{"compound": "Pd7Be", "space_group": "R3", "method": "GGA-PBEsol", "volume of the unit cell (hexagonal axes) [Å³]": 672.0, "number of atoms in the cell": 48}
{"compound": "PdAuGaSb", "space_group": "P3m1", "method": "PET-OMAD-S (machine-learned potential)", "volume of the unit cell (4 atoms) [Å³]": 77.93}
{"compound": "tetragonal CdKP", "space_group": "P4/nmm", "method": "PET-OMat-S+D3(BJ) (machine-learned potential)", "cell volume V [Å³]": 149.6, "number of formula units Z": 2}
{"compound": "Tl5RbCl5Br", "space_group": "Pmmm", "method": "PET-OMat-S (machine-learned potential)", "cell volume V (Z = 1) [Å³]": 431.3}
{"compound": "trigonal AlGa5As4Sb2", "space_group": "P3m1", "method": "r2SCAN meta-GGA", "cell volume (Z = 1) [Å³]": 297.8}
{"compound": "AlB2-type tungsten diboride", "method": "r2SCAN meta-GGA", "conventional cell volume (Z = 1) [Å³]": 26.24}
{"compound": "cubic ordered Mg0.75Cd0.25", "space_group": "Pm-3m", "method": "r²SCAN+rVV10", "unit cell volume [Å³]": 85.48, "number of atoms in the cell": 4}
{"compound": "antiperovskite Rb3OBr", "method": "MACE-MPA-0 (machine-learned potential)", "cell volume (5 atoms) [Å³]": 171.6}